When SnCsClI2 (space group No. 47) is calculated with revTPSS, the volume of the unit cell is 214.2 Å³, the number of atoms in the cell is 5 and the volume per atom is 42.83 Å³.

When SrCaMgH6 (space group P3m1) is calculated with r²SCAN, the volume of the unit cell is 101.2 Å³ and the number of atoms in the cell is 9.

We ran PBEsol on Be3HgS3Te (space group No. 156) and found that its volume of the unit cell (8 atoms) is 149.5 Å³.

We ran PBE on Cd2CaBaO4 (space group No. 123) and found that its volume of the unit cell (8 atoms) is 133.8 Å³.

We ran r²SCAN on Nb2Mg3O8 (space group No. 12) and found that its volume of the unit cell (26 atoms) is 306.3 Å³ and its volume per atom is 11.78 Å³.

When NiCr6Ho3C2 (space group No. 40) is calculated with PBE, the volume of the unit cell is 697.4 Å³ and the number of formula units Z is 4.

When LiGaSSe (space group I212121) is calculated with PBEsol, the volume of the unit cell is 340.0 Å³, the number of atoms in the cell is 16 and the volume per atom is 21.25 Å³.

We ran r²SCAN on SnCd2GeAs4 (space group No. 82) and found that its volume of the unit cell is 428.7 Å³ and its number of formula units Z is 2.

We ran PET-OMat-S (machine-learned potential) on HgCd2MgSe4 (space group No. 156) and found that its volume of the unit cell is 235.1 Å³, its number of formula units Z is 1 and its volume per atom is 29.39 Å³.

We ran r²SCAN on Ni7Co2Hf5Sc5 (space group No. 1) and found that its volume of the unit cell is 310.5 Å³ and its number of atoms in the cell is 19.

We ran r²SCAN on MnCoN2 (space group No. 122) and found that its volume of the unit cell (Z = 4) is 164.0 Å³.

When LaSi2TaO8 (space group No. 119) is calculated with PBE, the volume of the unit cell is 289.8 Å³ and the number of atoms in the cell is 24.

When La5In3 (space group I4/mcm) is calculated with r²SCAN, the volume of the unit cell is 1060 Å³ and the number of formula units Z is 4.

We ran PET-OMat-S (machine-learned potential) on VAg3Sc3Te8 (space group No. 166) and found that its volume of the unit cell (hexagonal axes) is 1258 Å³ and its number of formula units Z is 3.

We ran LDA on InSe (space group No. 186) and found that its volume of the unit cell (16 atoms) is 453.3 Å³.

When Sc6NiSe5 (space group No. 12) is calculated with r²SCAN, the volume of the unit cell (24 atoms) is 489.8 Å³.